DFT results

Within DFT (r2SCAN), Hf5C2 (space group Cm) is found to have a volume of the conventional unit cell (112 atoms) of 1923 Å³.
Within MACE-MPA-0 (machine-learned potential), beryllium gold oxide (BeAu4O6) (space group R-3m) is found to have a volume of the conventional unit cell (hexagonal axes, 33 atoms) of 498.3 Å³.
zirconium gold germanide (ZrAuGe2) (space group P4/nmm) was studied in BLYP, where its volume of the conventional unit cell equals 158.1 Å³ and its number of formula units Z equals 2.
Within DFT (PBEsol), NaO (space group P-62m) is found to have a volume of the conventional unit cell (12 atoms) of 147.7 Å³.
Within DFT (r2SCAN), rhenium platinum nitride (Re2PtN) (space group P-6m2) is found to have a volume of the conventional unit cell (4 atoms) of 49.56 Å³ and a volume per atom of 12.39 Å³.
potassium beryllium oxide (K2BeO2) (space group P21/c) was studied in DFT (r2SCAN), where its volume of the conventional unit cell equals 317.7 Å³ and its number of atoms in the cell equals 20.
Within MS0, In2Ga3P3Se3 (space group Pmm2) is found to have a volume of the conventional unit cell (11 atoms) of 269.8 Å³.
YPdAg intermetallic (space group I4mm) was studied in DFT (r2SCAN), where its volume of the conventional unit cell (Z = 2) equals 120.9 Å³ and its volume per atom equals 20.15 Å³.
Pt5NiPd4 intermetallic (space group P4/mmm) was studied in DFT (PBEsol), where its volume of the conventional unit cell equals 143.3 Å³ and its number of atoms in the cell equals 10.
YFe intermetallic (space group Cmcm) was studied in DFT (r2SCAN), where its volume of the conventional unit cell equals 176.5 Å³, its number of formula units Z equals 4 and its volume per atom equals 22.06 Å³.
Within DFT (r2SCAN), lithium copper sulfide (Li3CuS8) (space group C2/m) is found to have a volume of the conventional unit cell of 416.2 Å³ and a number of atoms in the cell of 24.
Within PW91, indium gallium nitride (InGaN2) (space group P3m1) is found to have a volume of the conventional unit cell of 111.8 Å³ and a number of formula units Z of 2.
Nb2RhCo intermetallic (space group P4/mmm) was studied in PET-OMat-S (machine-learned potential), where its volume of the conventional unit cell (Z = 1) equals 60.47 Å³ and its volume per atom equals 15.12 Å³.
(NH4)3MgZn4Ga2F15 (space group C2) was studied in HSEsol, where its volume of the conventional unit cell equals 664.5 Å³ and its number of atoms in the cell equals 74.
MnSiO3 (space group P21/c) was studied in r2SCAN+U, where its volume of the conventional unit cell equals 460.4 Å³, its number of formula units Z equals 8 and its volume per atom equals 11.51 Å³.
Ti2Pd9Sb (space group P4/mmm) was studied in DFT (r2SCAN), where its volume of the conventional unit cell (Z = 1) equals 183.1 Å³.
Within DFT (r2SCAN), strontium magnesium zinc silicide (SrMgZnSi2) (space group P42/mmc) is found to have a volume of the conventional unit cell (10 atoms) of 207.4 Å³ and a volume per atom of 20.74 Å³.
Bi2Sb (space group I4/mmm) was studied in r2SCAN+rVV10, where its volume of the conventional unit cell equals 404.3 Å³ and its number of atoms in the cell equals 12.
NbW intermetallic (space group R-3m) was studied in DFT (LDA), where its volume of the conventional unit cell (hexagonal axes, 6 atoms) equals 100.0 Å³.
Within LAK, Mg6Te5Se (space group C2/m) is found to have a volume of the conventional unit cell of 624.8 Å³ and a number of atoms in the cell of 24.
Within rev-vdW-DF2, Sb2OSe2 (space group P4/nmm) is found to have a volume of the conventional unit cell of 224.6 Å³, a number of atoms in the cell of 10 and a volume per atom of 22.46 Å³.
Within LAK, BiSbO4 (space group I41/amd) is found to have a volume of the conventional unit cell (24 atoms) of 387.6 Å³ and a volume per atom of 16.15 Å³.
Within DFT (r2SCAN), Y4CoAg intermetallic (space group F-43m) is found to have a volume of the conventional unit cell of 2368 Å³ and a number of atoms in the cell of 96.
AgPbCuMn2Te4 (space group Cmc21) was studied in DFT (r2SCAN), where its volume of the conventional unit cell (36 atoms) equals 1070 Å³.